First-principles data

P4/mmm FePt(001) on Cmc21 Bi2SiO5(100) | r2SCAN+rVV10 with HSE06 band edges (remark: this method failed a lab check: a barrier's change between two metals on one substrate) | n-type barrier height: 1.36 eV | p-type barrier height: 2.37 eV
Mg2Sc2MoWO8 (C2/m), at 5 GPa | HSE06 hybrid DFT (remark: not the ground state; without LO-TO splitting) | maximum zone-center phonon frequency (no LO-TO splitting): 686 cm-1